| compound | space group | theory | volume of the unit cell (hexagonal axes, Z = 6) [Å³] |
|---|---|---|---|
| AgCaF3 | R3c | r2SCAN meta-GGA | 464.7 |